Q: What does r2SCAN meta-GGA give for δ-Ni$_2$Si?
A: The imaginary part of the dielectric constant due to interband transitions at 3 eV is 9.9 and the imaginary part of the dielectric constant due to interband transitions at 5 eV is 8.4.

Q: What does r2SCAN meta-GGA give for intermetallic Mg$_2$PdGa$_8$ in P4/mmm, #123?
A: The imaginary part of the dielectric constant due to interband transitions at 0.5 eV is 181, the imaginary part of the dielectric constant due to interband transitions at 0.75 eV is 101, the imaginary part of the dielectric constant due to interband transitions at 1 eV is 62, the imaginary part of the dielectric constant due to interband transitions at 1.25 eV is 49, the imaginary part of the dielectric constant due to interband transitions at 1.5 eV is 43 and the imaginary part of the dielectric constant due to interband transitions at 2 eV is 28.

Q: What does r²SCAN+rVV10 give for ZrSnPo in P4/nmm?
A: The imaginary part of the dielectric constant due to interband transitions at 3 eV is 21 and the imaginary part of the dielectric constant due to interband transitions at 5 eV is 14.

Task: estimate the r²SCAN+rVV10 result for Ba$_2$GaAsP in Pmmn, #59.
Answer: imaginary part of the dielectric constant due to interband transitions at 3 eV 7.4 and imaginary part of the dielectric constant due to interband transitions at 5 eV 7.0

Task: estimate the r²SCAN+rVV10 result for Y$_2$PI$_2$ in P-3m1, #164.
Answer: imaginary part of the dielectric constant due to interband transitions at 0.5 eV 0.00, imaginary part of the dielectric constant due to interband transitions at 0.75 eV 0.12, imaginary part of the dielectric constant due to interband transitions at 1 eV 0.79, imaginary part of the dielectric constant due to interband transitions at 1.25 eV 0.80, imaginary part of the dielectric constant due to interband transitions at 1.5 eV 0.52 and imaginary part of the dielectric constant due to interband transitions at 2 eV 0.34

Q: What does r2SCAN meta-GGA give for La$_8$Si$_5$Sb in I-4, #82?
A: The imaginary part of the dielectric constant due to interband transitions at 0.5 eV is 18, the imaginary part of the dielectric constant due to interband transitions at 0.75 eV is 24, the imaginary part of the dielectric constant due to interband transitions at 1 eV is 26, the imaginary part of the dielectric constant due to interband transitions at 1.25 eV is 22, the imaginary part of the dielectric constant due to interband transitions at 1.5 eV is 18 and the imaginary part of the dielectric constant due to interband transitions at 2 eV is 14.

Q: What does r2SCAN meta-GGA give for the sodium cadmium germanide Na$_6$CdGe$_2$ in C2/m, #12?
A: The imaginary part of the dielectric constant due to interband transitions at 3 eV is 9.5 and the imaginary part of the dielectric constant due to interband transitions at 5 eV is 3.3.

Task: estimate the r2SCAN meta-GGA result for intermetallic YPd$_4$AuAl$_2$ in I4/mmm, #139.
Answer: imaginary part of the dielectric constant due to interband transitions at 3 eV 14 and imaginary part of the dielectric constant due to interband transitions at 5 eV 6.5

Task: estimate the r2SCAN meta-GGA result for intermetallic CaNi$_2$In$_5$ in Immm, #71.
Answer: imaginary part of the dielectric constant due to interband transitions at 0.5 eV 36, imaginary part of the dielectric constant due to interband transitions at 0.75 eV 43, imaginary part of the dielectric constant due to interband transitions at 1 eV 48, imaginary part of the dielectric constant due to interband transitions at 1.25 eV 36, imaginary part of the dielectric constant due to interband transitions at 1.5 eV 29 and imaginary part of the dielectric constant due to interband transitions at 2 eV 18

Task: estimate the r2SCAN meta-GGA result for Ca2Rh5AlSi2 in P4/mbm.
Answer: imaginary part of the dielectric constant due to interband transitions at 0.5 eV 44, imaginary part of the dielectric constant due to interband transitions at 0.75 eV 43, imaginary part of the dielectric constant due to interband transitions at 1 eV 30, imaginary part of the dielectric constant due to interband transitions at 1.25 eV 22, imaginary part of the dielectric constant due to interband transitions at 1.5 eV 20 and imaginary part of the dielectric constant due to interband transitions at 2 eV 19

Q: What does r2SCAN meta-GGA give for BiNbSe in C2/m?
A: The imaginary part of the dielectric constant due to interband transitions at 0.5 eV is 13, the imaginary part of the dielectric constant due to interband transitions at 0.75 eV is 20, the imaginary part of the dielectric constant due to interband transitions at 1 eV is 21, the imaginary part of the dielectric constant due to interband transitions at 1.25 eV is 16, the imaginary part of the dielectric constant due to interband transitions at 1.5 eV is 17 and the imaginary part of the dielectric constant due to interband transitions at 2 eV is 16.

Q: What does r2SCAN meta-GGA give for intermetallic Ca$_2$Rh$_4$GaSn$_3$ in P-4m2, #115?
A: The imaginary part of the dielectric constant due to interband transitions at 3 eV is 7.6 and the imaginary part of the dielectric constant due to interband transitions at 5 eV is 5.1.